DFT-r2SCAN run on SrMgPd₅P₂ (P4/mmm), neutral Mg on the P site (Mg_P), supercell of 36 atoms finished: average outward relaxation of the first-neighbor shell around the defect = 0.140 Å, largest displacement of a host atom = 0.187 Å
DFT-r2SCAN run on Ti5Nb2C6N (P1), neutral Ti vacancy (site 5 of 5), 28-atom cell finished: average outward relaxation of the first-neighbor shell around the defect = 0.079 Å, largest displacement of a host atom = 0.109 Å